Computed values

compound	space group	theory	mean altermagnetic splitting in HSE06 [eV]
vanadium molybdenum oxide VMoO₅	Cc	HSE06 hybrid DFT	0.026
iron vanadium oxide FeVO₄	Cc	HSE06 hybrid DFT	0.101